| compound | space group | system | method | remark | total magnetic moment per atom [μ_B/atom] |
|---|---|---|---|---|---|
| CdAu2Ce | No. 225 | - | PBEsol | doubtful | 0.11 |
| Rh3Ti2Hf3 | No. 71 | - | r2SCAN | - | 0.00 |
| Hf2ZrZnN | Cmcm | - | r2SCAN | - | 0.00 |
| IrHf | No. 63 | - | r2SCAN | - | 0.00 |
| Sm8Bi | I4/mmm | - | r2SCAN+rVV10 | 4f moments left out; the magnetic order is undecided | 0.07 |
| Co5Ga4Al | P4/mmm | - | r2SCAN | - | 0.00 |
| NiFeP6 | No. 12 | - | r2SCAN | - | 0.00 |
| Y2Ni3B6 | Cmmm | - | r2SCAN | - | 0.05 |
| Co10TiB3 | No. 225 | - | r2SCAN | - | 0.79 |
| Na2AlFeO4 | P2/m | - | PBEsol | - | 0.00 |
| IrCo | No. 8 | - | r2SCAN | - | 1.20 |
| Dy3Au3Sb4 | I-43d | - | r2SCAN | 4f moments left out | 0.00 |
| Mo2AgAsS3 | No. 6 | - | r2SCAN+rVV10 | - | 0.00 |
| anti-Ruddlesden–Popper Ca4As2O | No. 139 | - | r2SCAN+rVV10 | - | 0.00 |
| V2Ti2C3 | No. 166 | - | PBEsol | - | 0.00 |
| U2AgTl2Te6 | No. 12 | - | r2SCAN+rVV10 | - | 0.00 |
| SrGa4O7 | C2/c | - | HSE06 | - | 0.00 |
| CoZr3 | No. 62 | - | r2SCAN | - | 0.00 |
| UBaO3 | No. 62 | - | r2SCAN | the magnetic order is undecided | 0.40 |
| CaInGaO4 | Pnma | - | HSE06 | - | 0.00 |
| NaNpO5P | No. 15 | - | r2SCAN+U | - | 0.38 |
| Fe2Co4Ga2C | I4/mmm | - | r2SCAN | - | 0.00 |
| MnS6F2 | No. 12 | - | r2SCAN+rVV10 | - | 0.56 |
| B2 CoSi | - | -0.5% strain applied along the [111] axis | OFR2 | - | 0.35 |